Simulation summary

## cubic Cs<sub>2</sub>AgBiF<sub>6</sub> [Fm-3m]
r²SCAN results
formation enthalpy: -2.48 eV/atom

## YMnFeO4 [R3m]
r2SCAN+U results
formation enthalpy: -2.58 eV/atom

## tetragonal BaMgSbAs [P4/nmm]
r²SCAN results
formation enthalpy: -1.04 eV/atom

## ScFe2 [Fd-3m]
r²SCAN results
formation enthalpy: -0.16 eV/atom

## monoclinic In<sub>4</sub>SeCl<sub>2</sub> [Cc]
r2SCAN+rVV10 results
formation enthalpy: -0.68 eV/atom

## K2Li4SbAs [Pmm2]
r²SCAN results
formation enthalpy: -0.70 eV/atom

## ThNbN3 [R3m]
r²SCAN results
formation enthalpy: -1.47 eV/atom

## monoclinic ScTaS<sub>4</sub> [P2]
r2SCAN+rVV10 results
formation enthalpy: -1.53 eV/atom

## tetragonal CsWCl<sub>5</sub> [P4/m]
r2SCAN+U results
formation enthalpy: -1.37 eV/atom

## tetragonal KAu<sub>4</sub>In<sub>2</sub> [I4/mcm]
GGA-PBE results
formation enthalpy: -0.29 eV/atom

## orthorhombic LuAlC [Cmcm]
r²SCAN results
formation enthalpy: -0.56 eV/atom

## Cs2Li3GaO4 [Ibam]
GGA-PBE results
formation enthalpy: -1.73 eV/atom